DFT results

Compound; Space group; Case; Theory; Remark; Result
Mg₂GeS₄; Pnma, No. 62; S antisite on the Ge site; r2SCAN with HSE06 band edges; -; "number of unpaired electrons (q = +2) 0.00; number of unpaired electrons (q = 0) 0.00; number of unpaired electrons (q = -1) 1; number of unpaired electrons (q = -2) 0.00"
LiNb₆Cl₁₉; Pmma, No. 51; Cl vacancy, 2f site at (0.25, 0.5, 0.58); r2SCAN+rVV10 with HSE06 band edges; further charges may be stable; "number of unpaired electrons (q = +1) 0.00; number of unpaired electrons (q = 0) 1"
double perovskite Ba₂InNbO₆; -; La dopant on a Ba site; r2SCAN with HSE06 band edges; further charges may be stable; "number of unpaired electrons (q = +1) 0.00; number of unpaired electrons (q = 0) 1"
Ca₂Ge₃O₈; C2/m, No. 12; Li dopant on a Ca site; r2SCAN with HSE06 band edges; further charges may be stable; "number of unpaired electrons (q = +1) 0.00; number of unpaired electrons (q = 0) 1; number of unpaired electrons (q = -1) 0.00"
ordered Mg₀.₅Cd₀.₂₅Zn₀.₂₅Se; I-42m, No. 121; Li dopant on a Mg site; r2SCAN+rVV10 with HSE06 band edges; further charges may be stable; "number of unpaired electrons (q = 0) 1; number of unpaired electrons (q = -1) 0.00"
TiSiO4; F-43m; Nb on Ti's site; r2SCAN with HSE06 band edges; further charges may be stable; "number of unpaired electrons (q = +1) 0.00; number of unpaired electrons (q = 0) 1"
tetragonal BaO₂; -; N dopant on an O site; r2SCAN with HSE06 band edges; -; "number of unpaired electrons (q = +1) 0.00; number of unpaired electrons (q = 0) 1; number of unpaired electrons (q = -1) 0.00"
Ba4B2ON4; Cmce; C on O's site; r2SCAN with HSE06 band edges; -; number of unpaired electrons (q = -2) 0.00
BiCuS₂; Pnma, No. 62; Mg dopant on a Cu site; r2SCAN+rVV10 with HSE06 band edges; further charges may be stable; "number of unpaired electrons (q = +1) 0.00; number of unpaired electrons (q = 0) 1"
Th₂O(PO₄)₂; Cmce, No. 64; Zr dopant on a Th site; r2SCAN with HSE06 band edges; -; "number of unpaired electrons (q = 0) 0.00; number of unpaired electrons (q = -1) 1"
ordered Cd₀.₅Zn₀.₅S; Pmc2₁, No. 26; F dopant on a S site, Wyckoff site 2b, x = 0.5, y = 0.35, z = 0.85; r2SCAN with HSE06 band edges; -; "number of unpaired electrons (q = +1) 0.00; number of unpaired electrons (q = 0) 1; number of unpaired electrons (q = -1) 0.00"
SrCa₂O₃; P-3m1, No. 164; O self-interstitial; r2SCAN with HSE06 band edges; -; "number of unpaired electrons (q = +1) 1; number of unpaired electrons (q = 0) 0.00; number of unpaired electrons (q = -2) 0.00"
Ga₂TeS₂; Cc, No. 9; Te antisite on the Ga site, Wyckoff position 4a (0, 0.07, 0); r2SCAN+rVV10 with HSE06 band edges; -; "number of unpaired electrons (q = +3) 0.00; number of unpaired electrons (q = +1) 0.00; number of unpaired electrons (q = 0) 1; number of unpaired electrons (q = -1) 0.00; number of unpaired electrons (q = -2) 1; number of unpaired electrons (q = -3) 0.00"
La4SiO8; Pnma; C on O's site, site 4c at 0.34 0.25 0.76; r2SCAN with HSE06 band edges; further charges may be stable; "number of unpaired electrons (q = +4) 0.00; number of unpaired electrons (q = +3) 1; number of unpaired electrons (q = 0) 2; number of unpaired electrons (q = -1) 1; number of unpaired electrons (q = -2) 0.00"
YWN₃; C2/c, No. 15; Cr dopant on a W site; r2SCAN with HSE06 band edges; -; "number of unpaired electrons (q = +3) 1; number of unpaired electrons (q = +2) 0.00; number of unpaired electrons (q = 0) 0.00; number of unpaired electrons (q = -1) 1; number of unpaired electrons (q = -2) 2"
InSiSe3; P-31m; Cl on Se's site; r2SCAN+rVV10 with HSE06 band edges; further charges may be stable; "number of unpaired electrons (q = +1) 0.00; number of unpaired electrons (q = 0) 1"